Crystal	Symmetry	System	Theory	Remark	Result
Y2Ni3Zn	Fmmm	-	DFT (r2SCAN)	-	enthalpy of formation -0.34 eV atom⁻¹
As1 Au1 Fe2	Pnma	-	r2SCAN+rVV10	the magnetic order is undecided	maximum atomic magnetic moment μ_max 2.95 Bohr magnetons; saturation magnetic polarisation Js 1.01 T; absolute spin polarisation at the Fermi level 43 %; lowest energy among non-FM spin configurations, referenced to FM 3 meV per magnetic atom
RbLiSm2S4	Cmcm	-	r2SCAN+rVV10	-	density of states effective mass for electrons 0.72 m_0; conduction band effective density of states Nc at 300 K 1.5e+19 cm^-3; energy separation between the two lowest conduction bands 0.01 eV; effective hole mass 1.5 m_0; valence-band density-of-states effective mass 4.1 m_0; 300 K effective density of valence-band states NV 2.1e+20 cm^-3
ordered In0.8Al0.2P	R3m	-	DFT-PBEsol	without LO-TO splitting	highest optical phonon frequency at Γ 431 1/cm
ordered Mg0.5Cd0.5S	Pmn21	-	hybrid DFT (HSE06)	-	calculated direct band gap 2.85 eV; calculated Eg^SOC 2.76 eV
Ag4 Al4 La3	Immm	-	DFT (r2SCAN)	-	spectral extent of optical hyperbolicity 0.00 eV; ⟨ε2^inter⟩ (800–2500 nm) 34
Nb2O3	C2/c	-	DFT (r2SCAN)	-	enthalpy of formation -2.55 eV atom⁻¹
amorphous Si–B–P–O (17.9 at.% Si, 11.7 at.% B, 4.8 at.% P and 65.5 at.% O)	-	-	DFT (r2SCAN)	a learned potential made the glass	dielectric constant κ (static) 3.874
Hg1 Li1 Na1 O2	Cccm	-	DFT (r2SCAN)	-	crystal density 5.10 g/cm³; decomposition energy ΔEd (compound minus competing phases) 41 meV per atom; E_coh 3.06 eV atom⁻¹
Cd3 Hg2 S7 Zn2	R3m	-	r2SCAN+rVV10	-	enthalpy of formation -0.70 eV atom⁻¹
Cs2Ca2NpO6	C2/m	-	DFT (r2SCAN)	-	Np magnetic moment 1.04 Bohr magnetons
Ag1 Mg5 Rh2	Pbam	-	DFT (r2SCAN)	-	Rh 4d contribution to N(EF) in states per eV per Rh atom 0.74; Ag 4d contribution to N(EF) in states per eV per Ag atom 0.037
Zr4PN2S	P-6m2	-	DFT (r2SCAN)	-	average volume per atom 15.1 Å^3/atom
C14 Cl9 Pr14	Pc	-	DFT (r2SCAN)	4f levels left out	calculated electronic band gap 0.00 eV
Ge1 Li4 O4	Cmcm	-	DFT (r2SCAN)	-	dimensionless Fröhlich coupling strength for electrons 2.05; electron polaron stabilization energy 179 meV; polaronic electron mass 0.87 m_0; Fröhlich electron-phonon coupling parameter for holes 4.92; Eb (hole polaron) 449 meV; average ħω_LO 85 meV
Ca1 O1 S1 Zn1	Pnma	-	DFT (r2SCAN)	-	Zn 3d electron count per atom (filled states) 9.9; zinc 3d band centre (filled states only, valence band top at zero) -5.33 eV; O 2p electron count per atom (filled states) 5.4; oxygen 2p band centre (filled states only, valence band top at zero) -2.30 eV; S 3p electron count per atom (filled states) 5.4; sulfur 3p band centre (filled states only, valence band top at zero) -1.84 eV
ordered YSe0.75S0.25	Cmmm	-	DFT (r2SCAN)	-	nearest-neighbour Y–S distance 2.71 Å; nearest-neighbour Y–Se distance 2.86 Å
Pb5 Rh4 Sn3	P-43m	-	DFT (r2SCAN)	-	cell parameter a 6.526 Å; crystal density 10.78 g/cm³; mean nearest-neighbour distance 2.803 Å; shortest Pb–neighbor distance in the first coordination shell 2.755 Å; longest center-to-vertex distance in the Pb coordination polyhedron 3.263 Å
N6 O1 P4	Pnnm	-	hybrid DFT (HSE06)	-	calculated direct band gap 6.34 eV; calculated Eg^SOC 6.01 eV
Ag2Zn	I4/mmm	-	MACE-MPA-0 (machine-learned potential)	-	average volume per atom 16.8 Å^3/atom
Al5 As4 N1	Cm	(010) facet, t_film = 3.8 Å	DFT-PBEsol	-	surface electron affinity χ 3.62 eV
Al1 Cu4 Ga1 Zr2	P-3m1	-	DFT (r2SCAN)	-	electric field gradient Vzz at Zr -1.92 ×10²¹ V/m²; electric field gradient asymmetry η at the zirconium nucleus 0.00; unsigned quadrupole coupling constant (QCC) of Zr 8.16 MHz; frequency of the uppermost Zr NQR line 2.45 MHz; electric field gradient Vzz at Ga 6.54 ×10²¹ V/m²; electric field gradient asymmetry η at the gallium nucleus 0.00
Al1 Co1 Ti1 V1	-	(110)-cut slab, thickness of about 8 Å, with substitution of the outermost Al by Mg	DFT (r2SCAN)	doubtful	N(E) within ~0.2 eV of EF 0.442 states/eV per atom; spin polarization near the Fermi level 67.75 %; largest single-site spin moment (m_max) 1.923 Bohr magnetons
Rh4Cu5	I4/mmm	-	DFT (r2SCAN)	-	N(EF) 1.09 per eV per atom